Simulation summary

crystal, symmetry, case, method, remark, result, measured
InRh₅Zr₂B₂, "P4/mbm, no. 127", -, r²SCAN, -, "plasma energy ħω_p 3.90 eV; rms electron group velocity at EF 4.48 ×10⁵ m/s; ρ0 × λ 15.8 ×10⁻¹⁶ Ω m²; ωp,min 1.86 eV; largest principal plasma frequency 6.21 eV; ρ × λ (best axis) 6.56 ×10⁻¹⁶ Ω m²", -
Sc₈BaAs₄Se₆, "Cmcm, no. 63", -, r²SCAN, -, G-modulus 47 GPa; elastic modulus 117 GPa, -
Cs2ThCl6, P-3m1, -, r2SCAN+rVV10, -, Pugh's ductility index (B/G) 1.92; longitudinal elastic wave velocity (vl) 2.72 km/s; transverse sound velocity 1.51 km/s; mean acoustic wave velocity 1.68 km/s; Debye characteristic temperature 157 K; minimum lattice thermal conductivity κ_min 0.31 W/m-K, -
tetragonal potassium azide, -, -, RPBE, -, ΔEf -0.02 eV atom⁻¹, "formation enthalpy -0.33 kcal/mol, or -0.00358 eV/atom"
ZrVMo, Imma, -, r²SCAN, -, density of states at the Fermi level 0.96 per eV per atom, -
AgInAu2Sn2, R3m, -, PBEsol, -, bulk modulus B 82 GPa, -
hafnium indium carbide MAX phase, "P6₃/mmc, no. 194", -, LAK, -, longitudinal velocity of sound 4.94 km/s; vT 3.02 km/s; Debye characteristic temperature 377 K, "Debye temperature 330 K (211 MAX phase, calorimetric)"
In₂Mg₃, "R3̄m, no. 166", -, r²SCAN, -, elastic modulus c11 63.8 GPa; elastic modulus c12 33.6 GPa; elastic modulus c13 33.4 GPa; elastic modulus c33 78.3 GPa; elastic modulus c44 24.2 GPa; elastic modulus c14 -0.2 GPa, -
Fe₂EuCl₈, "P2/c, no. 13", -, r2SCAN+U+rVV10, -, energy above the ground-state hull 64 meV atom⁻¹; volumetric mass density 3.09 g/cc, -
platinum(II) sulfide, "P4₂/m, no. 84", electrons as charge carriers, HSE06 + SOC, -, (S²σ/τ)_max at room temperature 7.2 ×10¹⁰ W/(m K² s); (S²σ/τ)_max at T = 600 K 23 ×10¹⁰ W/(m K² s); (S²σ/τ)_max at T = 900 K 41 ×10¹⁰ W/(m K² s), -
Au₃Cu₂La₃, "Cmcm, no. 63", -, r²SCAN, -, "ħω_p (intraband, unscreened) 3.01 eV; minimum unscreened ħω_p over polarizations 2.48 eV; energy of the lowest plasmon mode 11.65 eV; Q_LSP (−ε′/ε″) at 633 nm 0.68; percentage of solar radiation absorbed by an opaque slab 37 %; luminous transmittance T_lum for a 10 nm thin film 40 %", -
cassiterite (tin dioxide), -, Ga dopant on a Sn site, r2SCAN with HSE06 band edges, further charges may be stable, (0/-) CTL above the VBM 0.95 eV; (0/-) CTL below the CBM 1.89 eV, -
InZn₃Pt₄Ba₂, "P4̄m2, no. 115", -, r²SCAN, -, ΔEf -0.71 eV atom⁻¹, -
Sr₂BaO₃, "P3̄m1, no. 164", -, r²SCAN, -, volumetric mass density 5.40 g/cc; energy relative to competing phases 20 meV atom⁻¹; cohesive energy 5.24 eV atom⁻¹, -
InBiS, "C2/m, no. 12", p-type conduction, HSE06 + SOC, -, absolute Seebeck coefficient S(T = 600 K) at doping level N = 1e+18 cm⁻³ 346 uV/K; absolute Seebeck coefficient S(T = 600 K) at doping level N = 1e+19 cm⁻³ 358 uV/K; absolute Seebeck coefficient S(T = 600 K) at doping level N = 1e+20 cm⁻³ 175 uV/K; absolute Seebeck coefficient S(T = 600 K) at doping level N = 1e+21 cm⁻³ 32 uV/K, -
PdCo₃Sc₄, "P4/mmm, no. 123", -, r²SCAN, -, absolute value of eQV_zz/h at the palladium nucleus 14.6 MHz; Pd NQR frequency ν_NQR (highest line) 4.38 MHz, -
RuY₃Si₃, "C2/m, no. 12", "neutral Si monovacancy, under Si-rich conditions, 4i site with fractional coordinates 0.39, 0, 0.93", r²SCAN, -, formation enthalpy 2.61 eV, -
Al₂CuRh₃, "P4/mmm, no. 123", -, HSE06, -, density of electronic states g(E) within roughly 0.4 eV on either side of the Fermi level 0.333 states/eV per atom, -
CdBr2, -, "sheet, two layers, parallel, Br over a deeper Br", rev-vdW-DF2, -, adhesion energy between the two layers 0.191 J m-2, -
ZnAl2Se4, I-4, at 600 K, r²SCAN, -, cubic anharmonic force as a percentage of the harmonic force at classical thermal displacements 25; percentage contribution of four-phonon processes to the scattering of heat-carrying phonons 14; percentage of κ_lat carried by phonon coherences 2, -
β-cristobalite SiO2, I-42d, +2.4% shear strain between [110] and [001], PBEsol, -, lowest zone-center optical phonon frequency (negative if imaginary) 124.1 cm^-1; mean κ_lat (T = 300 K) 8.390 W/m-K, "unstrained SiO2 (amorphous, vitreous silica): thermal conductivity 1.4 W/(m K) (298 K)"
RhPt12Ga3, P4/mmm, -, r²SCAN, -, magnetic moment on the rhodium atom 1.00 Bohr magnetons, -
AgScV2O7, C2, holes, r2SCAN + SOC, -, (S²σ/τ)_max at room temperature 6.1 ×10¹⁰ W/(m K² s); (S²σ/τ)_max at T = 600 K 8.2 ×10¹⁰ W/(m K² s); (S²σ/τ)_max at T = 900 K 7.0 ×10¹⁰ W/(m K² s), -
Ti₄ZrN, "C2/c, no. 15", -, r²SCAN, -, volume per atom 16.0 Å3/atom, -